Simulation summary

Formula & Space group & Case & Functional & Remark & Result \\
\hline
PuY$_{2}$Rb$_{3}$Te$_{6}$ & C2/m & - & r2SCAN+rVV10 & - & d$_{NN}$(Y–Te) 3.11 Å; d$_{NN}$(Pu–Te) 3.15 Å; d$_{NN}$(Rb–Te) 3.59 Å \\
FeTiN & P4/nmm & spins up-up-down-down & HSE06 & doubtful & ΔE vs. the FM-start solution 419.3 meV per Fe atom \\
Y3CmV4O16 & C222 & - & r2SCAN & - & volume per atom 13.5 Å3/atom \\
NpCr$_{2}$K$_{2}$S$_{6}$ & C2/m & - & r2SCAN & - & net magnetic moment μ 0.82 μB per atom \\